Simulation summary

Q: What does r2SCAN+rVV10 give for the CaCN₂(01-12)/CuInSe₂(103) interface?
A: The separation work is 0.56 J/m², the shortest nearest-neighbour distance across the interface is 2.34 Å and the interfacial dipole is -2.20 eV.

Task: estimate the r2SCAN+rVV10 result for P-3m1 HfS2(0001) on R3m KNO3(11-20).
Answer: separation work 0.196 J/m², shortest nearest-neighbour distance across the interface 3.05 Å and interfacial dipole 0.00552 eV

Q: What does r2SCAN+rVV10 give for Pm-3m Ca3PN(110) on Aea2 Si2CN4(100)?
A: The separation work is 2.13 J/m², the shortest nearest-neighbour distance across the interface is 1.68 Å and the interfacial dipole is -2.34 eV.

Q: What does r2SCAN+rVV10 give for the Ta(110)–Ga-terminated Ti₂GaC(0001) interface?
A: The ideal work of separation (W_sep) is 4.28 J/m², the metal–substrate work of adhesion W_a (not exceeding 2σ_metal) is 4.28 J/m², the wetting angle is 60.2 deg and the interface spacing is 2.22 Å.

Q: What does r2SCAN+rVV10 give for the HfH₂(101)/Ti₂AlN(0001) interface?
A: The separation work is 3.59 J/m², the shortest nearest-neighbour distance across the interface is 1.95 Å and the contact potential is -1.11 eV.

Q: What does r2SCAN+rVV10 give for the Ru(0001)–Li₃PO₄(010) interface (remark: this method failed a lab check: a work of adhesion's change between two substrates)?
A: The ideal work of separation (W_sep) is 0.83 J/m², the metal–substrate work of adhesion W_a (not exceeding 2σ_metal) is 0.83 J/m² and the wetting angle is 138 deg.

Task: estimate the r2SCAN+rVV10 result for P4/nmm PaAs2(001) on P-4m2 AlInP2(001) [zincblende (100)] (remark: this method failed a lab check: work of separation).
Answer: separation work 1.30 J/m²

Task: estimate the r2SCAN+rVV10 result for P6/mmm AlB2(0001) on R-3 ZnTiO3(0001) (remark: this method failed a lab check: work of separation).
Answer: separation work 1.81 J/m²